First-principles data

Formula	Symmetry	Functional	Energy difference ΔE = E(AFM) − E(FM) with both states in the same structure [meV per magnetic atom]	Shift in FM stabilisation energy relative to antiparallel order for each 1% of volume expansion [meV per magnetic atom]	Excess volume ΔV/V of the FM configuration over the antiparallel configuration [%]	Ferromagnetic moment size normalised to that in the antiparallel configuration
CoMnP	Pnma, orthorhombic	DFT-r2SCAN	52.2	-1.58	-0.43	0.97